sinoite (Si₂ON₂) by DFT-r2SCAN => elastic constant (C11) 325 GPa, elastic constant (C12) 79.8 GPa, elastic constant (C13) 52.2 GPa, elastic constant (C22) 247 GPa, elastic constant (C23) 31.5 GPa, elastic constant (C33) 338 GPa
Ba₂Al₃Ge in Pmm2, No. 25 by DFT-r2SCAN => elastic constant (C11) 99.3 GPa, elastic constant (C12) 17.4 GPa, elastic constant (C13) 25.1 GPa, elastic constant (C22) 72.7 GPa, elastic constant (C23) 15.9 GPa, elastic constant (C33) 106 GPa
SrMgSn in Pnma, No. 62 by DFT-r2SCAN => elastic constant (C44) 41.1 GPa, elastic constant (C55) 29.5 GPa, elastic constant (C66) 32.9 GPa
CaMgB₁₄ in Imma, No. 74 by DFT-r2SCAN => elastic constant (C11) 507 GPa, elastic constant (C12) 53.5 GPa, elastic constant (C13) 57.3 GPa, elastic constant (C22) 398 GPa, elastic constant (C23) 47.8 GPa, elastic constant (C33) 491 GPa
Ti₂CoGe₂ in C2/m, No. 12 by DFT-r2SCAN => elastic constant (C46) -1.0 GPa
Y₃WAl₃Ge₂ in P6̄2m, No. 189 by DFT-r2SCAN => elastic constant (C11) 158 GPa, elastic constant (C12) 37.5 GPa, elastic constant (C13) 71.2 GPa, elastic constant (C33) 179 GPa, elastic constant (C44) 84.1 GPa
Y₃Au₂Ga₉ in Immm, No. 71 by DFT-r2SCAN => elastic constant (C11) 148 GPa, elastic constant (C12) 72.5 GPa, elastic constant (C13) 55.4 GPa, elastic constant (C22) 122 GPa, elastic constant (C23) 60.3 GPa, elastic constant (C33) 165 GPa
Zn₂TiO₄ in P4₃22, No. 95 by DFT-r2SCAN => elastic constant (C11) 282 GPa, elastic constant (C12) 111 GPa, elastic constant (C13) 150 GPa, elastic constant (C33) 229 GPa, elastic constant (C44) 89.2 GPa, elastic constant (C66) 42.8 GPa
HfCuGe₂ in P4/nmm, No. 129 by DFT-r2SCAN => elastic constant (C11) 221 GPa, elastic constant (C12) 91.8 GPa, elastic constant (C13) 93.1 GPa, elastic constant (C33) 187 GPa, elastic constant (C44) 92.7 GPa, elastic constant (C66) 95.8 GPa
ErV6Sn6 in P6/mmm by DFT-r2SCAN => elastic constant (C11) 254 GPa, elastic constant (C12) 75.4 GPa, elastic constant (C13) 59.9 GPa, elastic constant (C33) 268 GPa, elastic constant (C44) 79.7 GPa
La3Pd7Sb4 in C2/m by DFT-r2SCAN => elastic constant (C44) 47.0 GPa, elastic constant (C55) 26.3 GPa, elastic constant (C66) 37.8 GPa, elastic constant (C15) -6.2 GPa, elastic constant (C25) -2.5 GPa, elastic constant (C35) 5.8 GPa
TiPdAuZn in F4̄3m, No. 216 by DFT-r2SCAN => elastic constant (C11) 170 GPa, elastic constant (C12) 155 GPa, elastic constant (C44) 60.4 GPa
FeAu₂ in I4/mmm, No. 139 by DFT-r2SCAN => elastic constant (C11) 200 GPa, elastic constant (C12) 122 GPa, elastic constant (C13) 130 GPa, elastic constant (C33) 176 GPa, elastic constant (C44) 37.8 GPa, elastic constant (C66) 23.7 GPa
Ca₄PtZn in C2/c, No. 15 by DFT-r2SCAN (remark: elastically unstable) => elastic constant (C46) 3.8 GPa
FeAl₂SnO₆ in P1, No. 1 by r2SCAN+U => elastic constant (C45) -7.5 GPa, elastic constant (C46) -10.0 GPa, elastic constant (C56) 14.9 GPa
Cu₂PS₃ in Imm2, No. 44 by DFT-r2SCAN => elastic constant (C44) 52.5 GPa, elastic constant (C55) 27.4 GPa, elastic constant (C66) 26.5 GPa
SmOs₄B₄ in P4₂/n, No. 86 by DFT-r2SCAN => elastic constant (C16) 17.4 GPa
ScCo₆Al₅ in Cmmm, No. 65 by DFT-r2SCAN => elastic constant (C44) 130 GPa, elastic constant (C55) 132 GPa, elastic constant (C66) 95.2 GPa
Ba₂Au₂In in C2/c, No. 15 by DFT-r2SCAN => elastic constant (C46) -1.0 GPa
Nb₃W₂Mo₄ in P3̄m1, No. 164 by DFT-r2SCAN => elastic constant (C11) 388 GPa, elastic constant (C12) 171 GPa, elastic constant (C13) 197 GPa, elastic constant (C33) 354 GPa, elastic constant (C44) 129 GPa, elastic constant (C14) 29.2 GPa
Rh₄Cu₃ in I4/mmm, No. 139 by DFT-r2SCAN => elastic constant (C11) 342 GPa, elastic constant (C12) 137 GPa, elastic constant (C13) 182 GPa, elastic constant (C33) 251 GPa, elastic constant (C44) 130 GPa, elastic constant (C66) 97.3 GPa
Sr₂MgAsP in Cmc2₁, No. 36 by r2SCAN+rVV10 and r2SCAN => elastic constant (C11) 102 GPa, elastic constant (C12) 27.9 GPa, elastic constant (C13) 28.9 GPa, elastic constant (C22) 78.1 GPa, elastic constant (C23) 30.9 GPa, elastic constant (C33) 69.9 GPa
C₅H₉LiO₂ in P2₁/c, No. 14 by r2SCAN+rVV10 => elastic constant (C44) 7.7 GPa, elastic constant (C55) 5.7 GPa, elastic constant (C66) 7.0 GPa, elastic constant (C15) -4.0 GPa, elastic constant (C25) -0.3 GPa, elastic constant (C35) 0.0 GPa
BaBiAs in P2₁/m, No. 11 by r2SCAN+rVV10 => elastic constant (C11) 64.3 GPa, elastic constant (C12) 32.5 GPa, elastic constant (C13) 28.6 GPa, elastic constant (C22) 66.9 GPa, elastic constant (C23) 5.1 GPa, elastic constant (C33) 59.8 GPa
MnFe₃P₄ in Pm, No. 6 by DFT-r2SCAN => elastic constant (C44) 148 GPa, elastic constant (C55) 151 GPa, elastic constant (C66) 151 GPa, elastic constant (C15) 4.5 GPa, elastic constant (C25) 4.2 GPa, elastic constant (C35) 7.6 GPa
AgSn₂GeTe₄ in P2/m, No. 10 by r2SCAN+rVV10 => elastic constant (C44) 36.8 GPa, elastic constant (C55) 38.6 GPa, elastic constant (C66) 28.3 GPa, elastic constant (C15) -15.6 GPa, elastic constant (C25) 16.8 GPa, elastic constant (C35) 2.1 GPa
Rh₂Pd₂Pt₃ in C2/m, No. 12 by DFT-r2SCAN => elastic constant (C44) 123 GPa, elastic constant (C55) 76.9 GPa, elastic constant (C66) 119 GPa, elastic constant (C15) -18.1 GPa, elastic constant (C25) -2.7 GPa, elastic constant (C35) 24.0 GPa
Sr₂ZnIn₃ in Cm, No. 8 by DFT-r2SCAN => elastic constant (C44) 32.5 GPa, elastic constant (C55) 24.8 GPa, elastic constant (C66) 32.4 GPa, elastic constant (C15) 0.6 GPa, elastic constant (C25) 5.5 GPa, elastic constant (C35) -1.6 GPa
C₁₃H₁₄Br₂ in P1̄, No. 2 by r2SCAN+rVV10 => elastic constant (C11) 16.9 GPa, elastic constant (C12) 8.6 GPa, elastic constant (C13) 3.4 GPa, elastic constant (C22) 14.4 GPa, elastic constant (C23) 5.3 GPa, elastic constant (C33) 17.5 GPa
CuPdF₆ in P1̄, No. 2 by DFT-r2SCAN => elastic constant (C24) -6.8 GPa, elastic constant (C25) -7.4 GPa, elastic constant (C26) -0.7 GPa, elastic constant (C34) -1.4 GPa, elastic constant (C35) -2.6 GPa, elastic constant (C36) 2.1 GPa
Pd₂SeS in P4̄m2, No. 115 by DFT-r2SCAN => elastic constant (C11) 137 GPa, elastic constant (C12) 45.7 GPa, elastic constant (C13) 93.9 GPa, elastic constant (C33) 222 GPa, elastic constant (C44) 9.4 GPa, elastic constant (C66) 5.9 GPa
Cu₂TiS₃ in C2/m, No. 12 by DFT-r2SCAN => elastic constant (C46) 0.6 GPa